Q: What does DFT (r2SCAN) give for orthorhombic ZrFeP (space group Pnma)?
A: The specific heat at 300 K is 0.387 J/(g K) and the electrons part of heat capacity is 0.9 J/(mol K).

Task: estimate the r2SCAN+rVV10 result for 1T-ZrTe2 (space group P-3m1).
Answer: specific heat at 300 K 0.214 J/(g K) and electrons part of heat capacity 0.3 J/(mol K)